1. MnAl3N4 (Pm): DFT (r2SCAN) net moment 4.0 μB per formula unit
2. ZnSi5As2 (P-4m2): hybrid DFT (HSE06) magnetic moment per formula unit 0.00 μB
3. Sc4ZrNi2Bi (I4/mcm): DFT (r2SCAN) total magnetic moment per formula unit 0.33 μB
4. CsNaTe (P63/mmc): DFT (r2SCAN) net moment per formula unit 0.00 μB
5. BiScS3 (Fddd): r2SCAN+rVV10 total spin moment 0.00 μB per formula unit
6. Cs4Rb3Ni2F11 (I4/mmm): r2SCAN+U magnetic moment 0.00 μB/formula unit
7. NaAuS (Fddd): DFT-PBE total magnetic moment per formula unit 0.00 μB
8. LaNiGa (P21/c): DFT (r2SCAN) magnetic moment 0.00 μB/formula unit
9. ZnGaAlO4 (Imma): hybrid DFT (HSE06) total magnetic moment 0.00 μB per formula unit
10. Co5Ni (P-62m): hybrid DFT (HSE06) (remark: doubtful: the cells may be in different spin or electronic states, so their differences needn't come from the stated change) total spin moment 10.09 μB per formula unit
11. 1:2 ordered perovskite Ba3CaNb2O9: DFT (r2SCAN) magnetic moment per formula unit 0.00 μB
12. Fe5CoP2 (C2): DFT (r2SCAN) net magnetic moment 12.86 μB per formula unit
13. chalcopyrite CuGaSe2 (I-42d): DFT (r2SCAN) total magnetic moment 0.00 μB per formula unit
14. V2Se3Te (P3m1): PBE+D3(BJ) (remark: another spin order may be lower) net magnetic moment per formula unit 1.37 μB
15. CrOs3 (P63/mmc): DFT (r2SCAN) net moment 0.00 μB per formula unit
16. Ca6MgCd2 (Immm): DFT (r2SCAN) total magnetic moment per formula unit 0.00 μB
17. MgMnV4O8 (Imm2): DFT (r2SCAN) (remark: another spin order may be lower) total magnetic moment 4.9 μB per formula unit
18. Fe9Mo3Co2 (Amm2): DFT-PBEsol (remark: another spin order may be lower) magnetic moment 20.22 μB per formula unit
19. IrSeBr (F-43m): r2SCAN+D4 magnetic moment 0.00 μB/formula unit
20. Cu2Zn3Br8 (P-4): r2SCAN+rVV10 net magnetic moment per formula unit 0.00 μB
21. Ti7B10C2 (P-6m2): DFT (r2SCAN) net moment 0.00 μB per formula unit
22. Ni3Pt (P63/mmc): DFT (r2SCAN) total magnetic moment 2.83 μB/formula unit
23. LuGa11Al4P16 (I-42m): r2SCANh total magnetic moment per formula unit 0.00 μB
24. MnCo4Fe4 (I4/mmm): DFT-PBEsol (remark: doubtful; another spin order may be lower) magnetic moment per formula unit 5.52 μB
25. CoIn5 (I4/mcm): DFT (r2SCAN) magnetic moment 0.00 μB/formula unit
26. Sr16Ni15MnO48 (Cm): r2SCAN+U (remark: the magnetic order is undecided) total magnetic moment per formula unit 3.00 μB
27. SrCd6Bi (P4/mmm): DFT-PBE total spin moment 0.00 μB per formula unit
28. Tl4V2O7 (P-3m1): PBE+U magnetic moment per formula unit 0.00 μB
29. ZnHPTeO6 (P21): r2SCAN+D4 total spin moment 0.00 μB/formula unit
30. Ca6Ag2Hg (Immm): DFT (r2SCAN) net moment per formula unit 0.43 μB
31. MgNi2As2 (I4/mmm): r2SCAN+rVV10 net moment 0.00 μB per formula unit
32. CaRh2O4 (Pnma): r2SCAN+rVV10 magnetic moment per formula unit 0.00 μB